## Y2NiZnO6 (space group C2/m, No. 12)
vdW-DF3-opt2 results
unit-cell volume: 216.8 Å³
number of formula units Z: 2

## Au3TaTe4 (space group P-43m, No. 215)
r2SCAN+rVV10 results
volume of the unit cell (Z = 1): 239.7 Å³

## LaIrGe (space group I41md, No. 109)
r2SCAN+rVV10 results
volume of the unit cell: 269.3 Å³
number of atoms in the cell: 12

## Ti4In2C (space group I41/amd)
DFT (r2SCAN) results
unit-cell volume: 457.0 Å³
number of atoms in the cell: 28
volume per atom: 16.32 Å³

## La4PtSeS2 (space group P2/m)
DFT (PBEsol) results
volume of the unit cell (Z = 1): 206.7 Å³
volume per atom: 25.84 Å³

## CaCuAl4Ge2 (space group R-3m)
DFT (PBEsol) results
unit cell volume (hexagonal axes): 456.9 Å³
number of atoms in the cell: 24
volume per atom: 19.04 Å³

## Bi2CoAlO6 (space group R3, No. 146)
r2SCAN+U results
cell volume V (hexagonal axes): 331.8 Å³
number of formula units Z: 3
volume per atom: 11.06 Å³

## Pb2CrO5 (dilead chromate oxide) (space group C2/m, No. 12)
r2SCAN0 results
unit cell volume (32 atoms): 515.5 Å³

## Rb3Np4O13 (space group Cmcm)
DFT (r2SCAN) results
volume of the unit cell (80 atoms): 1244 Å³
volume per atom: 15.55 Å³

## HfNbRu2 (space group Fm-3m, No. 225)
DFT (r2SCAN) results
cell volume (16 atoms): 260.5 Å³
volume per atom: 16.28 Å³

## Sc3CNCl2 (space group P3m1)
r2SCAN+rVV10 results
cell volume V (7 atoms): 111.6 Å³
volume per atom: 15.94 Å³

## Bi2FeAlO6 (space group P4/mmm, No. 123)
DFT (PBEsol) results
remark: doubtful
conventional cell volume: 106.4 Å³
number of atoms in the cell: 10
volume per atom: 10.64 Å³

## La2Ni5B4 (space group C2/m, No. 12)
DFT (PBE) results
unit-cell volume (22 atoms): 282.5 Å³

## Ti9VB2Sb6 (space group P312, No. 149)
DFT (PBEsol) results
volume of the unit cell (Z = 1): 290.3 Å³

## B2 IrAl
DFT (PBEsol) results
volume of the unit cell (Z = 1): 26.71 Å³

## Rh5AgZn6 (space group Immm, No. 71)
DFT (r2SCAN) results
conventional cell volume (24 atoms): 325.7 Å³

## Cu2InGaSe4 (space group I-4, No. 82)
SevenNet-l3i5 (machine-learned potential) results
unit cell volume: 383.5 Å³
number of formula units Z: 2
volume per atom: 23.97 Å³

## Li2HfF6 (lithium hexafluorohafnate) (space group P-31m, No. 162)
DFT (r2SCAN) results
unit-cell volume: 97.65 Å³
number of atoms in the cell: 9

## NaCl-type lutetium(III) nitride
optB88-vdW results
cell volume (Z = 4): 107.4 Å³

## ordered InP0.25As0.75 (space group Cm, No. 8)
PBE+D3(BJ) results
unit cell volume: 444.8 Å³
number of atoms in the cell: 16

## Rb2AgNbO4 (space group I-4, No. 82)
SCAN+rVV10 results
cell volume V (16 atoms): 303.2 Å³

## CaSi2 (space group I41/amd)
DFT (PBE) results
volume of the unit cell (12 atoms): 248.8 Å³

## Mg4ScSe5 (space group I4/mmm)
DFT (r2SCAN) results
unit cell volume: 410.2 Å³
number of atoms in the cell: 20

## Cs2LiGaH6 (space group P-3m1, No. 164)
DFT (PBEsol) results
conventional cell volume: 153.3 Å³
number of formula units Z: 1